DFT results

crystal	symmetry	lab value	method	remark	E_f [eV/atom]
GaZr2Mg2	No. 139	-	DFT-r2SCAN	-	-0.3
Cs2Ga3As5O18	No. 15	-	DFT-r2SCAN	-	-1.7
Al6BeO10	No. 14	Al6BeO10 (phase not stated): formation enthalpy = -1344.9 kcal/mol (298 K)	rev-vdW-DF2	-	-3.2
C10H10Br2N2Pd	No. 12	-	mBEEF	doubtful: it includes the strain energy of another functional's geometry	-0.1